DFT results

[PET-MAD-S 1.6 (machine-learned potential)] SnHf3Ge4 (P3m1): conventional cell volume = 424.2 Å³, number of formula units Z = 2, volume per atom = 26.51 Å³
[r2SCAN] hexagonal InCuLu (P-62m): unit cell volume (9 atoms) = 178.7 Å³
[PBEsol] ordered inverse spinel zinc orthotitanate: unit cell volume = 300.7 Å³, number of formula units Z = 4, volume per atom = 10.74 Å³
[rev-vdW-DF2] hexagonal RuAsI (P-6m2): unit-cell volume = 135.2 Å³, number of formula units Z = 2, volume per atom = 22.54 Å³